RaPtO3 [#186] by r2SCANh → unit cell volume 162.8 Å³, number of formula units Z 2
Pb2CdSeO6 [#225] by PBEsol → unit cell volume 514.7 Å³, number of formula units Z 4, volume per atom 12.87 Å³
Hg2Ta2O7 [#15] by HSE06 → volume of the conventional unit cell 573.3 Å³, number of formula units Z 4
ZrIrAl5 [#123] by r2SCAN → unit cell volume 118.8 Å³, number of atoms in the cell 7, volume per atom 16.97 Å³
hexagonal close-packed Ni by BEEF-vdW → volume of the conventional unit cell 22.14 Å³, number of atoms in the cell 2, volume per atom 11.07 Å³
Ti4Ru2C3N3 [#6] by PET-MAD-S 1.6 (machine-learned potential) → unit cell volume 120.6 Å³, number of formula units Z 1
Li2MnCo3O8 [R3m] by PET-OMat-S (machine-learned potential) → volume of the unit cell (hexagonal axes) 410.9 Å³, number of formula units Z 3
HfSi3O8 [C2/m] by PBEsol → volume of the conventional unit cell (Z = 2) 213.6 Å³
Na4CdP2 [#166] by r2SCAN → cell volume V (hexagonal axes) 552.3 Å³, number of formula units Z 3
TaW2Al5 [P4/mmm] by optB88-vdW → unit-cell volume 125.5 Å³, number of atoms in the cell 8
La5IrSb2 [#62] by r2SCAN+rVV10 → conventional cell volume (32 atoms) 992.6 Å³, volume per atom 31.02 Å³
Ti3Mo5CN7 [#8] by PBE → unit cell volume 320.5 Å³, number of formula units Z 2
Al4Co [P-1] by MACE-MPA-0 (machine-learned potential) → unit cell volume (Z = 1) 73.20 Å³
V3Co2NiSi3 [#156] by PBE → unit-cell volume 122.1 Å³, number of formula units Z 1
Pd7Ni2Sn2Sb [P-3m1] by PBEsol → cell volume (Z = 1) 181.9 Å³
YSiBO5 [#14] by r2SCAN → cell volume V 337.0 Å³, number of atoms in the cell 32